Calculated properties

Within r²SCAN shifted to the HSE06 gap, MgAl2O4 [R3m] is found to have an onset of direct absorption at 1 per μm of 6.80 eV, a computed onset above band gap of 0.14 eV, an onset of direct absorption at 10 per μm of 7.67 eV, a direct absorption at 589 nm of 0.00 per μm and an efficiency of an ideal solar cell 0.5 μm thick by direct absorption of 0.0 %.
Within r²SCAN+rVV10 shifted to the HSE06 gap, Ga₃Cl₇ (trigallium heptachloride) [Pna2₁] is found to have an onset of direct absorption at 1 per μm of 5.26 eV, a computed onset above band gap of 0.20 eV, an onset of direct absorption at 10 per μm of 5.36 eV, a direct absorption at 589 nm of 0.00 per μm and an efficiency of an ideal solar cell 0.5 μm thick by direct absorption of 0.0 %.
Within r²SCAN shifted to the HSE06 gap, Pb₃Cu₃(PO₄)₄ [C2/c] is found to have an onset of direct absorption at 1 per μm of 3.67 eV, a computed onset above band gap of 0.04 eV, an onset of direct absorption at 10 per μm of 4.88 eV, a direct absorption at 589 nm of 0.00 per μm and an efficiency of an ideal solar cell 0.5 μm thick by direct absorption of 0.6 %.
NbO2F [P212121] was studied in r²SCAN shifted to the HSE06 gap, where its onset of direct absorption at 1 per μm equals 4.47 eV, its computed onset above band gap equals 0.10 eV, its onset of direct absorption at 10 per μm equals 4.53 eV, its direct absorption at 589 nm equals 0.00 per μm and its efficiency of an ideal solar cell 0.5 μm thick by direct absorption equals 0.0 %.